Simulation summary

DFT-r2SCAN gives Ga<sub>4</sub>SiO<sub>8</sub> (C2/m, #12) a mean Ga–neighbor distance (4 nearest neighbors) of 1.889 Å.